## Ag3Zn2Al (space group Cmmm)
r²SCAN+D3(BJ)-ATM+SOC results
density of states within about 0.2 eV of the Fermi energy: 0.192 states/eV per atom

## MoFeB2 (space group Amm2)
r2SCAN results
(ρλ)_max (worst transport axis): 12.8 ×10⁻¹⁶ Ω m²
degree of transport spin polarisation: -24 %

## Ag4HfF10 (space group No. 87)
r2SCAN results
mean Bader atomic volume of silver: 16.4 Å³
mean Bader atomic volume of hafnium: 9.6 Å³
mean Bader atomic volume of fluorine: 12.5 Å³

## Hf2TaSe3Te3 (space group No. 8), 2D slab, 1L nanosheet
rVV10 results
cleaving energy: 0.40 J m⁻²

## Zr4Ir3Pt (space group Pm)
r2SCAN results
density of electronic states at εF: 0.74 per eV per atom

## monoclinic hafnia, calcium at the hafnium position adjacent to calcium at the hafnium position
HSE06 results
remark: the host may rearrange around Ca_Hf–Ca_Hf(-1); the host may rearrange around Ca_Hf–Ca_Hf(-2)
(-1/-2) level relative to the valence band maximum: 1.10 eV
(-1/-2) level's depth below the conduction band minimum: 4.58 eV

## Ti4PAsBiSb (space group P2/m), +1.5% biaxial strain in the (001) plane
r2SCAN results
lowest ω_opt(Γ) (< 0 if imaginary): 63.74 1/cm

## AlSiP3(100) (space group No. 62), terminated by 3 P, with Al2Si2 beneath, from the bulk band edges
HSE06 results
E_vac − E_CBM: 4.90 eV

## Sr2HfRuO6 (space group C2/m), at 10 GPa
r2SCAN results
calculated band gap: 0.00 eV

## LaY2Al2 (space group P4/mbm)
r2SCAN results
spectral width of the hyperbolic regime: 0.00 eV
average imaginary part of the interband relative permittivity (800–2500 nm): 40

## K2CdP2O7 (space group No. 15)
r2SCAN results
2p-projected electron count per O site in the occupied bands: 5.1
VBM-referenced center of mass of the occupied O 2p partial DOS: -2.58 eV

## SrLaPd2P2 (space group P63/mmc)
r2SCAN results
remark: metallic, and in good metals electrons carry most of the heat
bulk modulus divided by modulus of rigidity: 2.17
longitudinal speed of sound: 4.79 km s⁻¹
transverse speed of sound: 2.56 km s⁻¹
Debye-averaged speed of sound: 2.86 km s⁻¹
Debye temperature θD: 306 K
glass limit of κ_lat: 0.71 W/(m·K)

## Au5ZnSn (space group P4/mmm)
r2SCAN results
mean Bader atomic volume of gold: 20.6 Å³
mean Bader atomic volume of zinc: 10.7 Å³
mean Bader atomic volume of tin: 17.5 Å³

## verneite (Na2Ca3Al2F14)
r2SCAN results
stiffness coefficient c11: 95.1 GPa
stiffness coefficient c12: 46.0 GPa
stiffness coefficient c44: 32.8 GPa

## PtF4 (platinum tetrafluoride) (space group No. 43), oxygen at the fluorine position, site 16b, x/a = 0.12, y/b = 0.09, z/c = 0.26
DD-RSH-CAM results
(0/-1) level relative to the valence band maximum: 4.62 eV
(0/-1) level's depth below the conduction band minimum: 1.41 eV

## C12H14O4Zn (space group No. 9)
r²SCAN+rVV10 results
linear pressure coefficient of Eg: -7.4 meV/GPa
calculated hydrostatic deformation potential of the gap (dE_g/dlnV): 0.13 eV
calculated change in the smallest direct energy gap per unit volumetric strain: 0.00 eV
bulk modulus B: 17.4 GPa

## CoMnV4O12 (space group No. 1), calculated at 300 K
r²SCAN+U results
cubic anharmonic force as a percentage of the harmonic force at classical thermal displacements: 16
four-phonon percentage of the total scattering rate of heat-carrying phonons: 29
percent of lattice heat conduction due to interband phonon tunneling: 22

## Ru3Ir2Cu2 (space group No. 166)
PBEsol results
ΔEf: 0.14 eV/atom

## braggite (PdPt3S4), (121) facet
r2SCAN results
surface energy: 0.99 J m⁻²

## C4H8N2O3 (space group No. 4)
r²SCAN with spin–orbit coupling results
valence-band spin splitting: 0.00 meV
spin-splitting energy ΔE (CB): 0.00 meV

## Ba2Co2As2N (space group No. 2)
r2SCAN results
EFG tensor eigenvalue Vzz for N: -1.33 ×10²¹ V/m²
electric field gradient asymmetry η at the nitrogen nucleus: 0.20
size of the N NMR quadrupolar coupling CQ: 0.657 MHz
N NQR frequency ν_NQR (highest line): 0.526 MHz

## RbTe (space group Pbam)
r²SCAN+D3(BJ) results
lowest ω_opt(Γ) (< 0 if imaginary): 26.17 1/cm

## Li2SnSSe2 (space group No. 44)
HSE06 results
D_calc: 3.677 g/cm³
avg. NN distance rNN: 2.490 Å
cell length a: 3.995 Å
b: 12.37 Å
lattice constant c: 5.897 Å
mean Sn-site bond distance (CN = 4): 2.494 Å

## CsRbSnSe3 (space group No. 12)
r²SCAN+rVV10 results
V/N: 37.5 Å3/atom